Computed values

Crystal & Space group & Theory & Result \\
\hline
wurtzite ZnO & P63mc & PBEsol+D3 & unit cell volume (Z = 2) 46.34 Å³ \\
YTlSe$_2$ & R-3m & GGA-PBEsol & volume of the unit cell (hexagonal axes, Z = 3) 333.2 Å³ \\
LuTaC$_2$ & R-3m & LDA & unit-cell volume (hexagonal axes, Z = 3) 143.8 Å³; volume per atom 11.98 Å³ \\
Mo$_4$FeNiB$_4$ & C2/m & GGA-PBEsol & unit cell volume 201.2 Å³; number of atoms in the cell 20; volume per atom 10.06 Å³ \\
WSSe & R3m & PET-OMAD-S+D3(BJ) (machine-learned potential) & cell volume V (hexagonal axes) 158.0 Å³; number of atoms in the cell 9 \\
Au3AlGa2S3Se3 & Cm & rVV10 & cell volume V 559.2 Å³; number of formula units Z 2 \\
La2AgP2O & C2/m & GGA-PBEsol & unit-cell volume (Z = 4) 488.4 Å³ \\
Zn$_3$Sb$_2$ & P4$_2$/nmc & LDA & unit cell volume 938.8 Å³; number of atoms in the cell 40 \\
Ba3Sr3Pb2SO & I-42m & GGA-PBE & unit-cell volume (40 atoms) 1432 Å³; volume per atom 35.81 Å³ \\
Ir$_2$PtNiSi$_4$ & Pm & SevenNet-0 (machine-learned potential) & volume of the conventional unit cell 114.3 Å³; number of atoms in the cell 8 \\
LaSc2Te4 & Cmcm & r2SCAN+rVV10 & unit cell volume 837.5 Å³; number of formula units Z 4 \\
LaPt$_4$Sn$_{12}$ & Im-3 & r²SCAN & cell volume (Z = 2) 844.9 Å³ \\